DFT results

HSE06 predicts that Be on Ga's site next to Hf on Ga's site in β-Ga2O3 in C2/m has a transition level above valence band (+1/0) of 0.73 eV and a transition level below conduction band (+1/0) of 3.46 eV.
r²SCAN+rVV10 with HSE06 band edges gives a substitutional Sn impurity at the Sb site in BiSbTe3 in #10 a transition level above valence band (0/-1) of 0.00 eV and a transition level below conduction band (0/-1) of 0.63 eV.
PBE0 predicts that Nb on Hf's site next to S on O's site in monoclinic HfO2 in P21/c (remark: a level of Nb_Hf–S_O may be missing) has a transition level above valence band (+5/+3) of 1.67 eV, a transition level above valence band (+3/+1) of 2.14 eV, a transition level above valence band (+1/0) of 4.02 eV and a transition level above valence band (0/-1) of 4.66 eV.
HSE06 predicts that an O antisite on the N site in AlNO2Zn2 in #36 has a transition level above valence band (+1/0) of 3.26 eV and a transition level below conduction band (+1/0) of 0.05 eV.
HSE06 gives a substitutional vanadium impurity at the Si site in SiP2O7 (silicon pyrophosphate) in #176 a transition level above valence band (-2/-3) of 8.01 eV and a transition level below conduction band (-2/-3) of 0.18 eV.
PBE0 predicts that a substitutional Al impurity at the Zr site adjacent to a substitutional Y impurity at the Zr site in m-zirconia (remark: the host may rearrange around Al_Zr–Y_Zr(0)) has a transition level above valence band (0/-2) of 1.91 eV.
r²SCAN with HSE06 band edges gives a F-site vacancy in fluoborite (BF3Mg3O3) a transition level above valence band (+1/0) of 5.11 eV, a transition level below conduction band (+1/0) of 2.48 eV, a transition level above valence band (0/-1) of 6.55 eV and a transition level below conduction band (0/-1) of 1.04 eV.
HSE06 predicts that a substitutional Ca impurity at the Ga site adjacent to a Ga-site vacancy in GaN (gallium nitride) (remark: the host may rearrange around Ca_Ga–v_Ga(0); the host may rearrange around Ca_Ga–v_Ga(-1); Ca_Ga–v_Ga can rearrange into a lower defect) has a transition level above valence band (0/-1) of 1.73 eV and a transition level below conduction band (0/-1) of 1.46 eV.
r2SCAN gives a substitutional Mg impurity at the Al site adjacent to a substitutional N impurity at the O site in theta-alumina in #12 (remark: Mg_Al–N_O(+3) has rearranged away from the named sites; the host may rearrange around Mg_Al–N_O(+3)) a transition level above valence band (+3/+2) of -0.33 eV.
r²SCAN with HSE06 band edges predicts that V on In's site in wolframite-type InVO4 in P2/c (remark: further charges may be stable) has a transition level above valence band (+2/+1) of 2.11 eV and a transition level above valence band (+1/0) of 2.45 eV.
r²SCAN with HSE06 band edges predicts that interstitial Sn in MgSn2O5 in Cmcm (remark: further charges may be stable) has a transition level above valence band (+2/+1) of 3.41 eV, a transition level below conduction band (+2/+1) of 0.19 eV, a transition level above valence band (+1/0) of 3.55 eV and a transition level below conduction band (+1/0) of 0.05 eV.
HSE06 gives a substitutional H impurity at the O site in non-crystalline La–O (40 at.% La and 60 at.% O) (mean over sites) (remark: this method failed its lab check; a learned potential made the glass; the carrier often lies away from the defect) a transition level above valence band (0/-1) of 4.01 eV, a transition level below conduction band (0/-1) of 0.72 eV, a transition level above valence band (+1/-1) of 4.09 eV and a transition level below conduction band (+1/-1) of 0.64 eV.
r²SCAN+rVV10 with HSE06 band edges gives N on Se's site in HgCd2Se3 in Cc (site 4a at 0.37 0.25 0.63) a transition level above valence band (0/-1) of 0.04 eV and a transition level below conduction band (0/-1) of 0.90 eV.
r²SCAN with HSE06 band edges predicts that F on O's site in Rb2Na3ReO6 in C2/m (site 4i at 0.3 0 0.67) (remark: further charges may be stable) has a transition level above valence band (+1/0) of 2.18 eV and a transition level below conduction band (+1/0) of 1.36 eV.
r²SCAN with HSE06 band edges gives K on Ba's site in BaHI3O9 in P21/c a transition level above valence band (0/-1) of 1.13 eV and a transition level below conduction band (0/-1) of 3.60 eV.
HSE06 gives a Hg-site vacancy in CdHgS2 in #31 (remark: further charges may be stable) a transition level above valence band (+4/+2) of 0.26 eV, a transition level below conduction band (+4/+2) of 0.98 eV, a transition level above valence band (+2/0) of 0.70 eV, a transition level below conduction band (+2/0) of 0.54 eV, a transition level above valence band (0/-2) of 0.83 eV and a transition level below conduction band (0/-2) of 0.41 eV.
r²SCAN with HSE06 band edges gives an Ag-site vacancy in AgGaO4Zn2 in #121 (remark: further charges may be stable) a transition level above valence band (0/-1) of 0.84 eV and a transition level below conduction band (0/-1) of 0.81 eV.
r²SCAN with HSE06 band edges predicts that an O-site vacancy in BiO2 (bismuth dioxide) in #15 (site 8f at 0.09 0.08 0.98) (remark: further charges may be stable) has a transition level above valence band (+2/0) of 1.37 eV, a transition level below conduction band (+2/0) of 0.97 eV, a transition level above valence band (0/-2) of 2.08 eV and a transition level below conduction band (0/-2) of 0.26 eV.
HSE06 predicts that a substitutional C impurity at the O site in B5O12Tm3 in #53 (site 4g at 0.25 0.34 0.25) (remark: further charges may be stable; 4f levels left out) has a transition level above valence band (0/-1) of 2.74 eV, a transition level below conduction band (0/-1) of 4.43 eV, a transition level above valence band (-1/-2) of 4.50 eV and a transition level below conduction band (-1/-2) of 2.67 eV.
HSE06 gives interstitial Cd in greenockite (cadmium sulfide) (remark: further charges may be stable) a transition level above valence band (+2/+1) of 1.90 eV, a transition level below conduction band (+2/+1) of 0.33 eV, a transition level above valence band (+1/0) of 2.12 eV and a transition level below conduction band (+1/0) of 0.11 eV.
r²SCAN+rVV10 with HSE06 band edges predicts that a substitutional Si impurity at the Al site in AlGaTe3 in #9 has a transition level above valence band (+1/-1) of 1.02 eV and a transition level below conduction band (+1/-1) of 0.38 eV.
r²SCAN with HSE06 band edges predicts that a substitutional Pt impurity at the Si site in low quartz (silica) has a transition level above valence band (+2/+1) of 0.12 eV, a transition level below conduction band (+2/+1) of 7.66 eV, a transition level above valence band (+1/0) of 1.69 eV, a transition level below conduction band (+1/0) of 6.08 eV, a transition level above valence band (0/-1) of 3.70 eV and a transition level below conduction band (0/-1) of 4.08 eV.
HSE06 predicts that a substitutional Tb impurity at the Cd site in CdMgO2 in #166 (remark: 4f levels left out) has a transition level above valence band (+1/0) of 2.92 eV and a transition level below conduction band (+1/0) of 0.02 eV.
HSE06 gives a Si-site vacancy in Ca2O10Si2TiZr in #2 (remark: further charges may be stable) a transition level above valence band (+4/+3) of 0.53 eV, a transition level below conduction band (+4/+3) of 4.48 eV, a transition level above valence band (+3/+2) of 1.84 eV, a transition level below conduction band (+3/+2) of 3.18 eV, a transition level above valence band (+2/0) of 2.02 eV and a transition level below conduction band (+2/0) of 3.00 eV.